Calculated properties

Crystal & Space group & Case & Method & Remark & Result \\
\hline
Nb$_{4}$CN & C2/m & - & r2SCAN meta-GGA & - & heat of formation -0.77 eV per atom \\
Cs$_{2}$HgSiF$_{6}$ & Fm$\bar{3}$m & - & r2SCAN meta-GGA & - & E$_{hull}$ 72 meV per atom; atomization energy per atom 4.19 eV per atom; calculated density 4.95 g/cm³; SOC-corrected formation energy -3.006 eV per atom \\
Ni$_{2}$Sn$_{3}$ & R$\bar{3}$c & - & r2SCAN meta-GGA & - & V/N 19.5 Å³/atom \\
Cu$_{2}$Ga$_{2}$TeS$_{3}$ & C2 & substitutional Tm on the Cu site, under the most favorable growth conditions for the defect & r²SCAN with HSE06 band edges & further charges may be stable & formation energy E$_{f}$ of the defect with charge +2 for a Fermi level at the top of the valence band 0.64 eV; formation energy E$_{f}$ of the defect with charge +1 for a Fermi level at the top of the valence band 1.69 eV; formation energy E$_{f}$ of the defect with charge 0 for a Fermi level at the top of the valence band 2.74 eV \\
SrSi$_{7}$P$_{10}$ & P1 & - & GW (G0W0@r²SCAN) & - & computed lowest direct bandgap 1.62 eV; Z$_{VBM}$ 0.75; quasiparticle weight at the conduction band minimum 0.79; computed band gap with SOC 1.50 eV; computed lowest direct energy gap with spin–orbit effects 1.62 eV \\
Sr$_{2}$PtAuAl$_{4}$ & Amm2 & - & r2SCAN meta-GGA & metallic, and in good metals electrons carry most of the heat & bulk/shear modulus ratio 1.58; v$_{l}$ 4.26 km/s; shear wave velocity 2.50 km/s; mean sound speed 2.77 km/s; Debye temperature T$_{D}$ 291 K; κ$_{ph}$,min 0.64 W/(m K) \\
thorium(IV) selenide (ThSe$_{2}$) & Pnma & valence-band holes & r²SCAN + SOC & The undoped crystal's own electrons and holes change the coefficient by 10 μV/K or more up to 10¹⁸ per cm³ at 900 K, and the second set's often at heavier doping and lower temperature too. Those values hang on the gap, and on giving electrons and holes the same relaxation time. r2SCAN usually makes a gap too narrow. HSE06 gives these bands a gap of 1.03 eV & thermoelectric power at 600 K and a carrier density of 1e+18 cm⁻³ 570 uV/K; thermoelectric power at 600 K and a carrier density of 1e+19 cm⁻³ 377 uV/K; thermoelectric power at 600 K and a carrier density of 1e+20 cm⁻³ 211 uV/K; thermoelectric power at 600 K and a carrier density of 1e+21 cm⁻³ 87 uV/K \\
MoPt2-type WPt$_{2}$ & - & substitutional Bi on the W site, site fraction 1/9 & HSE06 hybrid DFT & - & substitution energy 2.22 eV \\